First-principles data

intermetallic Sc3MgAl (Cmcm) by r2SCAN → modulus of rigidity (G) 40.9 GPa, modulus of elasticity 101 GPa, Poisson's ratio ν 0.24, mass per unit volume 2.83 g/cm^3, bulk modulus (K) 64.2 GPa, universal anisotropy factor AU 3.3
hafnium palladium germanide HfPdGe (Pnma) by r2SCAN → modulus of rigidity (G) 83 GPa, modulus of elasticity 214 GPa
Pt2Sb (Cmc21) by r2SCAN → distance between the nearest platinum and antimony atoms 2.65 Å
intermetallic Zr4Ag3Au (P4mm) by r2SCAN → Zr 4d partial density of states at the Fermi level per eV per Zr atom 0.71, Ag 4d partial density of states at the Fermi level per eV per Ag atom 0.033, Au 5d partial density of states at the Fermi level per eV per Au atom 0.046
CaSiTeO6 (P-6c2), ε = +4.5% along [0001], all other strain components zero by HSE06+BSE → lowest direct exciton binding energy 1.170 eV, energy of the first bright exciton 4.618 eV, index of refraction n at a wavelength of 589 nm accounting for electron-hole attraction 1.884
ordered ZnSe0.8S0.2 (R3m) by HSE06, on r2SCAN+rVV10's cells → HSE06 band gap change under 1% in-plane tensile strain -18 meV
titanium molybdenum niobium telluride TiMo2NbTe8 (Pmm2) by BEEF-vdW (remark: doubtful: it includes the strain energy of another functional's geometry) → enthalpy of formation -0.33 eV per atom
La8Ge5Bi (I-4) by r2SCAN → free-carrier plasma frequency 1.31 eV, root-mean-square Fermi velocity 1.79 ×10⁵ m/s, ρλ 57.4 ×10⁻¹⁶ Ω m², minimum plasma frequency 0.90 eV, maximum plasma energy ħω_p 1.89 eV, product of bulk resistivity and mean free path (ρ0λ) along the optimal axis 30.4 ×10⁻¹⁶ Ω m²
tricopper silicide (Cu3Si) (P63/mmc) by r2SCAN → L* (CIELAB colour) 77, CIELAB red-green coordinate a* -7, yellowness (b*) -4, CIE 1976 a,b chroma 8
cesium indium fluoride CsIn3F10 (Pmma) by r2SCAN → Cs 5p electron count per atom (filled states) 5.9, occupied Cs 5p band centre relative to the VBM -4.01 eV, In 5s electron count per atom (filled states) 0.4, occupied In 5s band centre relative to the VBM -4.39 eV, In 5p electron count per atom (filled states) 0.5, occupied In 5p band centre relative to the VBM -2.65 eV
intermetallic Ca2Pt3AgAl4 (P-4m2) by r2SCAN → free-carrier plasma frequency 4.65 eV, root-mean-square Fermi velocity 5.55 ×10⁵ m/s, ρλ 13.5 ×10⁻¹⁶ Ω m², minimum plasma frequency 3.61 eV, maximum plasma energy ħω_p 5.10 eV, product of bulk resistivity and mean free path (ρ0λ) along the optimal axis 11.0 ×10⁻¹⁶ Ω m²
potassium sodium fluoride K4NaF6 (R-3c) by HSE06 → size of the largest magnetic moment inside any fluorine atomic sphere 0.17 μ_B
Ba2FeScO6 (Fm-3m) by r2SCAN+U → elastic tensor component C11 266 GPa, elastic tensor component C12 92.4 GPa, elastic tensor component C44 106 GPa
intermetallic Sc4NiIn3 (P4/mmm) by r2SCAN → mean atomic volume 20.6 Å^3/atom
Y3ONS2 (C2/m), electrons as charge carriers by r2SCAN with spin–orbit coupling → maximum power factor per unit relaxation time (PF/τ) at room temperature 9.2 ×10¹⁰ W/(m K² s), maximum power factor per unit relaxation time (PF/τ) at 600 K 19 ×10¹⁰ W/(m K² s), maximum power factor per unit relaxation time (PF/τ) at 900 K 30 ×10¹⁰ W/(m K² s)
intermetallic Sr2Mg12Al7 (P-3) by r2SCAN → interband contribution to ε2 at 0.5 eV 53, interband contribution to ε2 at 0.75 eV 36, interband contribution to ε2 at 1 eV 48, interband contribution to ε2 at 1.25 eV 48, interband contribution to ε2 at 1.5 eV 48, interband contribution to ε2 at 2 eV 30